DFT results

formula, space group, case, lab value, functional, remark, result
ordered Ge0.5Si5.5C, "R3m, rhombohedral", -0.8% uniaxial deformation along [0001], -, DFT-PBEsol, -, volume 17.2 Å³/atom
aragonite-type barium carbonate, -, -, "formation enthalpy -1213 kJ/mol (witherite, 298 K)", BLYP, -, energy of formation -2.32 eV/atom
hafnia (HfO2), "Pca21, orthorhombic", "Br_O defect, Wyckoff 4a (0.13, 0.43, 0.36), at the chemical potential limit that most favors the defect", -, r2SCAN with HSE06 band edges, further charges may be stable, formation energy with Fermi level at valence band top (charge +1) -0.49 eV
ScMo2Mn9, C2, -, -, DFT (r2SCAN), -, energy of formation 0.09 eV/atom
Tb2ZrS5, "Pnma, orthorhombic", -, -, r2SCAN shifted to the HSE06 gap, -, refractive index at 589 nm (along a) 3.03; refractive index at 589 nm (along b) 3.14; refractive index at 589 nm (along c) 3.02
(01-11)-oriented Sr3Al2NbO9 surface, "P-3m1, trigonal", terminated by Sr3O3 over Al2NbO6, -, DFT (r2SCAN), -, work function 3.94 eV
SrGaSi, "P-6m2, hexagonal", -, -, r2SCAN+rVV10, -, density of states within about 0.2 eV of the Fermi level 0.333 states/eV per atom; mean Fermi velocity 6.555 10⁵ m/s
Ag2RhGa, "P4/mmm, tetragonal", -, -, DFT (r2SCAN), -, "electrons per atom (filled shells, Ag 4d) 9.8; band centre from the Fermi level (filled shells, Ag 4d) -5.10 eV; electrons per atom (filled shells, Rh 4d) 8.6; band centre from the Fermi level (filled shells, Rh 4d) -2.00 eV; electrons per atom (filled shells, Ga 4s) 1.3; band centre from the Fermi level (filled shells, Ga 4s) -6.80 eV"
TlSnVBr6, "P312, trigonal", -, -, r2SCAN with spin–orbit coupling, -, "orbital moments (spins along c, V) -0.042 μB; orbital moments (spins along [1 −1 0], V) -0.037 μB"
Al4BN4Sb, "R3m, rhombohedral", -, -, MACE-MPA-0 (machine-learned potential), -, energy of formation -0.79 eV/atom
Pt6Zn2B, "Fm-3m, cubic", -, -, DFT (r2SCAN), -, nearest neighbours (Pt–B) 2.06 Å; nearest neighbours (Pt–Zn) 2.84 Å
ordered Hf0.5Zr0.5SiO4, "I-4, tetragonal", -, -, DFT-PBEsol, -, energy of formation -3.24 eV/atom
Au4In2AlSn3, "P3m1, trigonal", -, -, DFT (r2SCAN), -, mean Bader basin volume (Au) 26.5 Å³; mean Bader basin volume (In) 20.9 Å³; mean Bader basin volume (Al) 11.4 Å³; mean Bader basin volume (Sn) 23.1 Å³
YHBrI, "P-3m1, trigonal", "isolated sheet, number of layers: 2", -, HSE06+D3, -, cleavage energy 0.17 J/m2
langasite-type Ba3Co3(TeO6)(PO4)2, -, -, -, r2SCAN+U, -, field gradient Vzz (Ba) -4.91 ×10²¹ V/m²; field gradient's asymmetry (Ba) 0.96; quadrupole coupling size (Ba) 28.0 MHz; highest NQR line (Ba) 16.0 MHz; field gradient Vzz (Co) 5.79 ×10²¹ V/m²; field gradient's asymmetry (Co) 0.28
glassy 37.7La2O3-46.2ZrO2-16.2Al2O3 (mol%), -, -, -, r2SCAN+rVV10, a learned potential made the glass, density 5.523 g/cm³; Young's modulus 102.360 GPa; mean coordination of the cations 6.229; mean bond length 2.285 Å; formation energy -3.631 eV/atom
Sr2MgPt4Ge3, "P-4m2, tetragonal", -, -, DFT (r2SCAN), -, calculated band gap with spin-orbit coupling 0.00 eV
LaMgMnSnO6, Pc, -, -, hybrid DFT (HSE06), -, sizes of the largest moments within atomic spheres (Mn) 3.28 μB
ordered In0.25Al0.75Sb, "Cm, monoclinic", -, -, PBE0+SOC, -, volume 30.6 Å³/atom
PtSb (10-10) grown on Y3Ge4 (001), -, -, -, r2SCAN+rVV10, -, work of separation 1.94 J/m²; shortest distance across 2.48 Å; contact potential 1.64 eV
Pd5InSi, "P4/mmm, tetragonal", -, -, DFT (r2SCAN), -, absorption of a small sphere in water (400 to 700 nm) 17 μm²/μm³; absorption of a small sphere in water (700 to 1350 nm) 5.0 μm²/μm³
ordered Zr0.5Ti0.5Fe, "P4/mmm, tetragonal", -, -, hybrid DFT (HSE06), -, lowest optical phonon at the zone centre (negative if imaginary) 134.2 cm⁻¹
ordered CaIn1.5Ga0.5Te4, "Pm, monoclinic", -, -, hybrid DFT (HSE06), -, calculated smallest direct gap 1.752 eV
MgGa4Al, "P6/mmm, hexagonal", -, -, DFT (r2SCAN), -, plasma frequency 10.11 eV; rms Fermi velocity 14.4 ×10⁵ m/s; resistivity times mean free path 7.21 ×10⁻¹⁶ Ω m²; lowest plasma frequency 9.10 eV; highest plasma frequency 10.58 eV; resistivity times mean free path along best axis 6.74 ×10⁻¹⁶ Ω m²
(01-12)-oriented Mn3FeSi4 surface, "R3, rhombohedral", -, -, DFT (r2SCAN), -, surface energy 1.86 J/m2
(001)-oriented C4H16I4N2O2Pb surface, "P21/c, monoclinic", "terminated by I (out of HI) over H, H (out of HI) and H", -, r2SCAN+rVV10, -, surface energy 0.23 J/m2
HfCuGaAl, "Pmmm, orthorhombic", -, -, HSE12s, -, lowest optical phonon at the zone centre (negative if imaginary) 97.41 cm⁻¹
Y3RhIn5, "P-62m, hexagonal", -, -, DFT (r2SCAN), -, interband ε2 (0.5 eV) 39; interband ε2 (0.75 eV) 32; interband ε2 (1 eV) 26; interband ε2 (1.25 eV) 18; interband ε2 (1.5 eV) 18; interband ε2 (2 eV) 23
scandium sesquisulfide (Sc2S3), "P-1, triclinic", -, "Sc2S3 (Fddd): cohesive energy 5.71 eV per atom (heats of formation), density 2.91 g/cm³", DFT (r2SCAN), -, energy above hull 12 meV/atom; cohesive energy 5.57 eV/atom; density 2.88 g/cm³
In6GaBi2, C2/m, -, -, r2SCAN+rVV10, -, resistivity times mean free path along worst axis 17.0 ×10⁻¹⁶ Ω m²
Rh4Ir3Zn, C2/m, 193Ir Mössbauer spectrum, -, DFT (r2SCAN), -, mean isomer shift against Ir metal 0.50 mm/s
TlCrGeCl6, P312, -, -, r2SCAN+U+rVV10 shifted to the HSE06 gap, -, refractive index at long wavelengths 2.01; electronic permittivity 4.03; refractive index at 589 nm 2.10; birefringence at long wavelengths 0.033; birefringence at 589 nm 0.036; onset of direct absorption at 1 per μm 2.67 eV